Calculations on K<sub>2</sub>TaSbO<sub>6</sub> in P23, #195 with Boltzmann equation in r2SCAN yield a relative coherence contribution to the lattice thermal conductivity at 300 K (BTE, r2SCAN) of 36.53 %, a ratio of maximum to minimum directional lattice thermal conductivity at 300 K from the Boltzmann transport equation with the r2SCAN functional of 1.00, a r2SCAN phonon thermal conductivity κ<sub>ph</sub> in the direction of poorest heat conduction at 300 K of 1.40 W m-1 K-1, a mean ratio of phonon line width to phonon frequency at 300 K (DFT-BTE, r2SCAN) of 3.41 % and a lattice thermal conductivity (κ<sub>xx</sub> + κ<sub>yy</sub> + κ<sub>zz</sub>)/3 at 300 K (r2SCAN, BTE) of 1.38 W m-1 K-1.
Calculations on fluorine incorporated on the selenium sublattice in ordered BeSe<sub>0.5</sub>S<sub>0.5</sub> in I-42d, #122 with r2SCAN with HSE06 band edges yield a number of unpaired spins in charge state +1 of 0.00, a number of unpaired spins in charge state 0 of 1 and a number of unpaired spins in charge state -1 of 0.00.
Calculations on RbCr2SnO8 in C2/m with r2SCAN+U yield a Drude plasma energy ħΩ_p of 0.78 eV, an RMS Fermi velocity of 1.14 ×10⁵ m/s, a figure of merit ρ<sub>0λ</sub> of 110 ×10⁻¹⁶ Ω m², a ħω_p,min of 0.19 eV, a maximum plasma frequency of 1.08 eV and a ρ<sub>0λ</sub> along the best axis of 53.2 ×10⁻¹⁶ Ω m².
With r²SCAN, we obtain for a neutral boron monovacancy in hR24-WB<sub>3</sub> (B-rich growth conditions) an unrelaxed formation energy E<sub>f</sub> of 2.46 eV and a change in net magnetisation of 0.0 μB.
Calculations on CuGa<sub>3</sub>As<sub>2</sub>Se<sub>2</sub> in P-4m2, #115 with r²SCAN yield a lowest Γ-point phonon frequency excluding acoustic modes (imaginary reported as negative) of 58.23 cm^-1.
With r²SCAN, we obtain for CsGdZnO<sub>3</sub> in Cmcm, #63 a m<sub>e</sub>* of 0.39 mₑ.
Calculations on RbNa7Co2O6 in C2/m with r²SCAN yield a distance to the convex hull of 0.0 meV atom⁻¹, an E<sub>coh</sub> per atom of 3.56 eV/atom and a density of 3.08 g/cm^3.
With r²SCAN, we obtain for the Ca<sub>6</sub>NiSb<sub>2</sub> (10-10) surface in P-62m, #189 (21.4 Å thick) a surface formation energy of 0.6 J m⁻².
With Boltzmann equation in the hybrid HSE06, with Sr's mass set to 137.3, we obtain for SrMgCrF<sub>7</sub> in P2<sub>1</sub>/c, #14 (temperature: 300, mass of: Sr, mass: 137.3) (remark: without scattering by spins) a HSE06 phonon thermal conductivity in the b direction at 300 K from Boltzmann transport theory with one element's mass artificially altered of 1.13 W m-1 K-1 and a c-axis lattice thermal conductivity κ<sub>l</sub> at T = 300 K from Boltzmann transport with the HSE06 hybrid functional and a modified mass for one element of 1.37 W m-1 K-1.
Calculations on V<sub>2</sub>Mo<sub>3</sub>O<sub>12</sub> in Pca2<sub>1</sub>, #29 with r2SCAN+U yield a modulus of rigidity of 31 GPa and a Young's modulus E of 79 GPa.
With r2SCAN+U, we obtain for Ni<sub>5</sub>(PO<sub>4</sub>)<sub>4</sub> in P-1, #2 a bulk elastic modulus of 80 GPa.
With r²SCAN, we obtain for Li<sub>6</sub>Au<sub>5</sub>Cd in Immm, #71 a Fermi-level density of states of 0.25 per eV per atom.
With r²SCAN, we obtain for beryl (Be<sub>3</sub>Al<sub>2</sub>Si<sub>6</sub>O<sub>18</sub>) an elastic stiffness coefficient c<sub>33</sub> of 288 GPa, an elastic stiffness coefficient c<sub>44</sub> of 65.8 GPa and an elastic stiffness coefficient c<sub>66</sub> of 90.6 GPa. In experiments on it, the C33 is 257 GPa (beryl), the C44 is 66.1 GPa (hexagonal, single crystal, 298 K) and the C66 is 91 GPa (beryl, single crystal, adiabatic).
With r2SCAN with spin–orbit coupling, we obtain for LaCuS<sub>2</sub> in Pnma, #62 a hole-band spin splitting of 0.00 meV, a linear spin-splitting coefficient for holes of 0.00 eV Å, a conduction-band spin splitting of 0.00 meV and a spin-splitting coefficient α<sub>CB</sub> of 0.00 eV Å.
Calculations on YZnInS<sub>3</sub> in Cmcm, #63 with r²SCAN yield an EFG V<sub>zz</sub> (Y) of 4.28 ×10²¹ V/m², an asymmetry parameter of the electric field gradient at Y of 0.28, an EFG V<sub>zz</sub> (Zn) of -3.88 ×10²¹ V/m², an asymmetry parameter of the electric field gradient at Zn of 0.09, a magnitude of the Zn quadrupole coupling constant of 11.4 MHz and a highest nuclear quadrupole resonance frequency of zinc of 3.43 MHz.
Calculations on La<sub>3</sub>Ge<sub>7</sub> in Cmmm, #65 with r²SCAN yield a distance between nearest germanium atoms of 2.58 Å and a shortest La–Ge bond length of 3.00 Å.
Calculations on Rb<sub>2</sub>SeF<sub>6</sub> in Fm-3m, #225 with HSE06 yield an enthalpy of formation of -2.3 eV/atom.
Calculations on KRaCl<sub>3</sub> in R-3, #148 with HSE06 yield a calculated E<sub>g</sub>^dir of 6.21 eV, a calculated band gap with SOC of 6.13 eV and a calculated lowest direct energy gap with spin–orbit effects of 6.16 eV.
With r²SCAN, we obtain for MgZn<sub>3</sub>W<sub>4</sub>O<sub>16</sub> in P2, #3 (remark: without LO-TO splitting) a highest optical phonon frequency at Γ of 908 cm^-1.
Calculations on Pt<sub>4</sub>AuCu in P4/mmm, #123 with PET-MAD-S 1.6 (machine-learned potential) yield a lowest Γ-point phonon frequency excluding acoustic modes (imaginary reported as negative) of 45.95 cm^-1.
Calculations on Zr<sub>5</sub>Fe<sub>2</sub>Sb in I4/mcm, #140 with r²SCAN yield a volume per atom of 20 Å³/atom.
With r²SCAN, we obtain for NiPd<sub>4</sub>Zn in P4/mmm, #123 an EFG V<sub>zz</sub> (Ni) of 1.93 ×10²¹ V/m², an asymmetry parameter of the electric field gradient at Ni of 0.00, a magnitude of the Ni quadrupole coupling constant of 7.57 MHz, a highest nuclear quadrupole resonance frequency of nickel of 3.79 MHz, an EFG V<sub>zz</sub> (Zn) of -1.45 ×10²¹ V/m² and an asymmetry parameter of the electric field gradient at Zn of 0.00.
Calculations on LaMoN<sub>3</sub> in Pna2<sub>1</sub>, #33 with r²SCAN yield a modulus of rigidity of 69 GPa and a Young's modulus E of 181 GPa.
Calculations on KSbSe<sub>2</sub> in P-1, #2 with r2SCAN+rVV10 yield a m<sub>e</sub>* of 0.55 mₑ.
Calculations on Sn(SO<sub>4</sub>)<sub>2</sub>·2H<sub>2</sub>O in P2<sub>1</sub>/c, #14 with r2SCAN+rVV10 yield an avg. on-site spring constant k of Sn of 458 N/m, an avg. on-site spring constant k of H of 213 N/m, an avg. on-site spring constant k of S of 1239 N/m and an avg. on-site spring constant k of O of 410 N/m.
With M06-SX, we obtain for TiOs2Si in Fm-3m a calculated band gap E<sub>g</sub> of 1.0 eV.
With r2SCAN+U, we obtain for MgMn<sub>2</sub>SnO<sub>6</sub> in R3, #146 a shortest Mn–O bond length of 1.93 Å, a shortest Sn–O bond length of 2.03 Å and a shortest Mg–O bond length of 2.07 Å.
Calculations on HfZrFe in C2/m, #12 with r²SCAN yield a magnitude of the Zr quadrupole coupling constant of 13.6 MHz, a highest nuclear quadrupole resonance frequency of zirconium of 3.73 MHz, an EFG V<sub>zz</sub> (Fe) of -3.49 ×10²¹ V/m² and an asymmetry parameter of the electric field gradient at Fe of 0.62.
With r2SCAN with HSE06 band edges, we obtain for aluminum incorporated on the germanium sublattice in Ag<sub>8</sub>GeS<sub>6</sub> in Pna2<sub>1</sub>, #33 (defect formation energy minimized over growth conditions) a defect formation energy of the +1 charge state for E<sub>F</sub> at the valence band edge of 0.92 eV, a defect formation energy of the 0 charge state for E<sub>F</sub> at the valence band edge of 0.87 eV and a defect formation energy of the -1 charge state for E<sub>F</sub> at the valence band edge of 0.93 eV.
Calculations on MgMnVO<sub>4</sub> in C222<sub>1</sub>, #20 with r2SCAN+U yield a mean Mg Bader volume of 4.6 Å³, a mean Mn Bader volume of 11.7 Å³, a mean V Bader volume of 6.9 Å³ and a mean O Bader volume of 13.3 Å³.
Calculations on MgAuZn3 in P21/m with r²SCAN yield a ρλ product along the least favorable axis of 13.8 ×10⁻¹⁶ Ω m².
Calculations on C14H8Ag2N8 in P-1 with r2SCAN+rVV10 yield a pressure derivative of the band gap of -100 meV/GPa, a calculated band gap volume deformation potential of 1.38 eV, a calculated volume deformation potential of the minimum direct band gap of 1.33 eV and a bulk modulus under hydrostatic loading of 13.8 GPa.